With r²SCAN+rVV10 with HSE06 band edges, we obtain for Mg incorporated on the Li sublattice in trigonal LiCaYBr6 (space group P-31c) (remark: further charges may be stable) an emission FWHM at 300 K for hole capture in charge state 0 of 0.37 eV.

Calculations on S on the N site in monoclinic Ca(SCN)2 (space group C2/c) with r²SCAN with HSE06 band edges yield an emission linewidth at 300 K for electron capture by the +1 charge state of 0.53 eV.

Calculations on an O monovacancy in tetragonal YOF with r²SCAN with HSE06 band edges (remark: further charges may be stable) yield an emission FWHM at 300 K for hole capture in charge state +1 of 0.78 eV.

Calculations on Pb incorporated on the C sublattice in 4H-SiC (space group P63mc) (Wyckoff position 2b at (1/3, 2/3, 0.44)) with HSE06 yield an emission linewidth at 300 K for electron capture by the +1 charge state of 0.45 eV.

With r²SCAN with HSE06 band edges, we obtain for O vacancy in Ca2Al2O5 (space group Ima2) (site 8c at 0.01 0.75 0.24) (remark: further charges may be stable) an emission FWHM at 300 K for hole capture in charge state +1 of 0.78 eV.

With r²SCAN with HSE06 band edges, we obtain for Mg incorporated on the Er sublattice in tetragonal Er2Ge2O7 (space group P41212) an emission linewidth at 300 K for electron capture by the 0 charge state of 0.72 eV.

Calculations on P on the Ga site in cubic Ga3AlP4 (space group P-43m) with r²SCAN with HSE06 band edges yield an emission linewidth at 300 K for electron capture by the +2 charge state of 0.28 eV.

Calculations on Li incorporated on the Mg sublattice in monoclinic Sr2MgTeO6 (space group C2/m) with r²SCAN with HSE06 band edges yield an emission linewidth at 300 K for electron capture by the 0 charge state of 0.73 eV.

Calculations on Mo incorporated on the vanadium sublattice in monoclinic NaVO2F2 (space group P21) with r²SCAN with HSE06 band edges (remark: further charges may be stable; Its formation energy is below zero at every Fermi level, so either the crystal takes up this defect in bulk, or a competing phase that would limit it isn't listed) yield an emission FWHM at 300 K for hole capture in charge state 0 of 0.65 eV.

With r²SCAN with HSE06 band edges, we obtain for O incorporated on the F sublattice in monoclinic SrTaF7 (space group P21/m) (Wyckoff position 4f (0.19, 0.08, 0.64)) an emission linewidth at 300 K for electron capture by the 0 charge state of 0.86 eV.

With r²SCAN with HSE06 band edges, we obtain for N incorporated on the O sublattice in monoclinic Ca4Ta2O9 (space group P21/c) (site multiplicity 4, Wyckoff letter e, coordinates 0.48 0.21 0.22) (remark: further charges may be stable) an emission linewidth at 300 K for electron capture by the 0 charge state of 0.73 eV.

With r²SCAN with HSE06 band edges, we obtain for S incorporated on the F sublattice in cubic Ca2NF (space group Fd-3m) (remark: further charges may be stable) an emission linewidth at 300 K for electron capture by the 0 charge state of 0.48 eV.

Calculations on F on O's site in BaGeO3 (space group P212121) (site 4a at 0.24 0.1 0.59) with r²SCAN with HSE06 band edges yield an emission FWHM at 300 K for hole capture in charge state -1 of 0.74 eV.

With r²SCAN with HSE06 band edges, we obtain for As incorporated on the S sublattice in monoclinic RbBS3 (space group P21/c) (site multiplicity 4, Wyckoff letter e, coordinates 0.43 0.68 0.67) an emission linewidth at 300 K for electron capture by the 0 charge state of 0.58 eV.

Calculations on Ir vacancy in AgIr(SO4)2 (space group C2/m) with r²SCAN with HSE06 band edges (remark: further charges may be stable) yield an emission linewidth at 300 K for electron capture by the -2 charge state of 0.58 eV.

With r²SCAN with HSE06 band edges, we obtain for vanadium incorporated on the In sublattice in orthorhombic perovskite BiInO3 (space group Pna21) an emission linewidth at 300 K for electron capture by the +2 charge state of 0.62 eV.